Computed values

Q: What does r2SCAN give for Ti₃Mn in Cmcm, No. 63?
A: The plasma frequency is 3.13 eV, the rms Fermi velocity is 2.84 ×10⁵ m/s, the resistivity times mean free path is 15.5 ×10⁻¹⁶ Ω m², the lowest plasma frequency is 3.01 eV, the highest plasma frequency is 3.28 eV and the resistivity times mean free path along best axis is 13.7 ×10⁻¹⁶ Ω m².

Q: What does r2SCAN give for Sr₆YSc(BO₃)₆ in R3̄, No. 148 (at 600 K)?
A: The median free path (heat carriers) is 6.5 nm, the median speed (heat carriers) is 2.9 km/s and the median lifetime (heat carriers) is 1.9 ps.

Task: estimate the r2SCAN result for MgHg₄Se₄Te in I4̄m2, No. 119 (remark: without LO-TO splitting).
Answer: highest zone-center phonon 276 cm-1

Q: What does r2SCAN give for SrHf₁₅O₃₁ in P1, No. 1?
A: The volume is 12.0 Å³/atom.

Q: What does r2SCAN+SOC give for electron transport in LiZnN in F4̄3m, No. 216?
A: The Seebeck coefficient at 300 K (doping 1e+18 per cm³) is -250 μV/K, the Seebeck coefficient at 300 K (doping 1e+19 per cm³) is -93 μV/K and the Seebeck coefficient at 300 K (doping 1e+20 per cm³) is -27 μV/K.

Q: What does r2SCAN give for NbMo₁₄Al in Cmmm, No. 65?
A: The quadrupole coupling size (Al) is 1.72 MHz and the highest NQR line (Al) is 0.515 MHz.

Task: estimate the r2SCAN result for Cs₂AmTe₃O₁₂ in R3̄m, No. 166.
Answer: volume 16.3 Å³/atom

Measurements on TlBr (Pm-3m) find a = 3.98 Å (CsCl type).
Task: estimate the rev-vdW-DF2 result for B2 TlBr.
Answer: lattice constant a 3.974 Å

Task: estimate the r2SCAN+rVV10 result for rhombohedral Te₄O₉ (0001)/cubic C (111).
Answer: shortest distance across 1.39 Å

Q: What does r2SCAN give for K₄IrH₆ in Im3̄m, No. 229?
A: The field gradient's asymmetry (H) is 0.00, the quadrupole coupling size (H) is 0.078 MHz and the highest NQR line (H) is 0.059 MHz.

Q: What does HSE06 give for the Ga self-interstitial in Ba₄Ga₂O₇ in P2₁/c, No. 14?
A: The transition level above valence band (+3/+1) is 2.71 eV, the transition level below conduction band (+3/+1) is 2.33 eV, the transition level above valence band (+1/-1) is 4.01 eV, the transition level below conduction band (+1/-1) is 1.03 eV, the transition level above valence band (-1/-2) is 4.06 eV and the transition level below conduction band (-1/-2) is 0.98 eV.

Q: What does PBEsol give for IrCo₂ in P3̄m1, No. 164 (+0.8% biaxial strain in the (0001) plane)?
A: The magnetic moment is 0.00 μB/atom.

Task: estimate the r2SCAN result for Y₆C₂PSe₃ in C2/m, No. 12.
Answer: states at the Fermi level 0.18 per eV per atom

Q: What does r2SCAN+rVV10 with HSE06 band edges give for I-42d CuGaSe2(110) on F-43m BeTe(110)?
A: The valence offset (film less substrate) is -0.12 eV.

Task: estimate the r2SCAN result for TmTiGe in P4/nmm.
Answer: mean interband ε2 from 800 to 2500 nm 19

Q: What does r2SCAN+U give for CuZnNiO₃ in P2₁/c, No. 14?
A: The largest atomic moment is 1.67 μB, the magnetisation is 0.00 T and the lead of parallel spins over the best other order is -41 meV per magnetic atom.